First-principles data

Mg3SnSe4 (I-42m) by GGA-PBEsol => cell volume 458.7 Å³, number of atoms in the cell 16
Ti4CrN5 (I4/mmm) by MACE-MPA-0 (machine-learned potential) (remark: not the ground state) => unit cell volume (20 atoms) 187.7 Å³
SnSiGe2O8 (P-1) by GGA-PBE => conventional cell volume 111.0 Å³, number of formula units Z 1
Ti2VS2Se4 (P3m1) by rev-vdW-DF2 => unit cell volume (9 atoms) 185.9 Å³
rutile titanium dioxide (P4_2/mnm) by GGA-PBEsol => conventional cell volume (6 atoms) 62.11 Å³
manganese bismuth (MnBi) (P6_3/mmc) by GGA-PBE => cell volume V 95.29 Å³, number of formula units Z 2, volume per atom 23.82 Å³
TaMo2Mn (Immm) by TM => unit cell volume 119.7 Å³, number of atoms in the cell 8
SbAsO4 (I4_1md) by GGA-PBEsol => cell volume V 296.9 Å³, number of formula units Z 4
Ca2TeF2 (P-3m1) by GGA-PBEsol => cell volume V (Z = 1) 101.4 Å³
Pd3Au3Cu3In2Sn (P-1) by GGA-PBEsol => volume of the conventional unit cell 189.1 Å³, number of formula units Z 1
zircon (ZrSiO4) by MACE-MPA-0 (machine-learned potential) => conventional cell volume (24 atoms) 272.7 Å³
Mg2Ge2NSb3 (C2) by PET-MAD-S 1.6 (machine-learned potential) => volume of the unit cell (Z = 2) 394.1 Å³
CeNiGa (Pnma) by r²SCAN => volume of the unit cell (12 atoms) 220.1 Å³
MgIn2GeN4 (I-42m) by SevenNet-l3i5 (machine-learned potential) => volume of the unit cell 224.3 Å³, number of formula units Z 2
AgZnGaS3 (Cm) by r²SCAN => unit cell volume (12 atoms) 250.7 Å³, volume per atom 20.89 Å³
Zr2VIn (P4/mmm) by GGA-PBEsol => volume of the unit cell (4 atoms) 78.22 Å³, volume per atom 19.56 Å³
Sr3NiGe5 (P-62m) by GGA-PBEsol => volume of the unit cell (9 atoms) 209.6 Å³
MgHg2ZnTe4 (P-4m2) by LDA => unit cell volume 250.8 Å³, number of atoms in the cell 8
YV2Al4 (I4/mmm) by GGA-PBEsol => conventional cell volume (14 atoms) 230.6 Å³
BaIr3O6 (C2/m) by r²SCAN => unit cell volume (20 atoms) 305.4 Å³
ScZnAlSn (Pmmm) by OFR2 => unit-cell volume 73.23 Å³, number of atoms in the cell 4
Cs2K2OCl2 (I4/mmm) by r2SCAN+rVV10 => unit cell volume (Z = 2) 448.6 Å³
Co3Ir2 (R-3m) by r²SCAN => cell volume (hexagonal axes, 15 atoms) 188.6 Å³
In(OH)3 (R-3) by r2SCANh => volume of the unit cell (hexagonal axes, 84 atoms) 758.5 Å³, volume per atom 9.030 Å³
HgGa4P4Se (R3m) by r²SCAN => unit cell volume (hexagonal axes) 651.3 Å³, number of formula units Z 3, volume per atom 21.71 Å³
TaAl (Immm) by AM05 => unit cell volume (Z = 4) 136.0 Å³
Ba2ZrTiO6 (P4mm) by SevenNet-0 (machine-learned potential) => cell volume 144.7 Å³, number of formula units Z 1
H2ZrMoO6 (R-3) by GGA-PBE => unit cell volume (hexagonal axes, 30 atoms) 277.3 Å³
BaPdAl2O5 (Ama2) by r²SCAN => unit cell volume (72 atoms) 1045 Å³, volume per atom 14.51 Å³
RuRh4 (R-3m) by PET-OMat-S (machine-learned potential) => volume of the unit cell (hexagonal axes, Z = 3) 209.8 Å³
Y5Ga2Sb (I4/mcm) by r²SCAN => volume of the unit cell 848.3 Å³, number of atoms in the cell 32
Ba2PbTi3O9 (Cmm2) by LDA+U (remark: doubtful: this method may have relaxed the cell to another structure than the given one) => unit-cell volume (Z = 2) 368.5 Å³